CsNa₃P₄O₁₂·4H₂O (100) surface (space group Imm2, No. 44) by r2SCAN+rVV10 => E_surf 0.42 J/m²
Li₄CoF₇ (lithium cobalt fluoride) (space group F4̄3m, No. 216) by r2SCAN+U => volume 11.7 Å^3/atom
AlTaO₄ (aluminum tantalum oxide) (space group C2/m, No. 12) by r²SCAN => dimensionless Fröhlich coupling strength for electrons 3.06, polaron binding energy for electrons 290 meV, polaron mass for electrons 3.8 m_0, hole–LO-phonon Fröhlich coupling αh 4.22, hole polaron binding energy 407 meV, average LO phonon energy 91 meV
La₄GeSb₂Se (space group P2/m, No. 10) by r2SCAN+rVV10 => real part of the dielectric constant at a wavelength of 633 nm 6.2, dielectric loss factor ε″ at 633 nm wavelength 8.3
BiZnO₃ (bismuth zinc oxide) (space group R3, No. 146) by HSE06 with spin–orbit coupling => thermoelectric power of the undoped crystal at 900 K -441 uV/K
La₂RuN₃ (lanthanum ruthenium nitride) (space group Immm, No. 71) by PBEsol+DMFT at 600 K => relative DMFT spectral weight of the magnetic ions at the poorer gap edge (taken as 0 for no gap or a gap set by a wide band) 0.00 %
Au-Zn compound AuZn₅ (space group P2₁/m, No. 11) by r²SCAN => cell parameter a 3.923 Å, b lattice parameter 8.008 Å, unit cell dimension c 5.742 Å, mass density 9.702 g/cc, ⟨dNN⟩ 2.634 Å, angle β between the conventional lattice vectors a and c 96.16 degrees
Zr-Rh-Ga compound ZrRhGa (space group P6̄2m, No. 189) by r²SCAN => volume 16.9 Å^3/atom
cubic titanium nickel tin (110) deposited on half-Heusler ZrCoBi (110) by r2SCAN+rVV10 => work of separation per unit area 3.98 J/m², shortest distance across the interface 2.45 Å, interface dipole potential step ΔV 0.619 eV
Hf₃TiO₈ (hafnium titanium oxide) (space group I4̄2m, No. 121) by r²SCAN => εs 42.9
Cr-Ir compound CrIr₂ (space group Cm, No. 8) by MACE-MPA-0 (machine-learned potential) => lowest zone-centre optic mode frequency (negative when imaginary) 90.52 cm⁻¹
C4H12N12Na2O6 (space group C2/m) by r2SCAN+rVV10 => DOS effective mass md* of the conduction band 24 m_0, electron effective density of states (Nc) at 300 K 2.9e+21 cm^-3, gap to the next-higher conduction band 0.70 eV, effective mass of holes 26 m_0, mh* (DOS) 11 m_0, VB effective density of states at 300 K 9.3e+20 cm^-3